Simulation summary

compound & symmetry & functional & result \\
\hline
Al3As2N & I-4m2 & GGA-PBEsol & atomic volume 17.7 Å³ per atom \\
AgCs2F6Mo & Fm-3m & r²SCAN+U & crystallographic density D_x 5.28 g/cm3 \\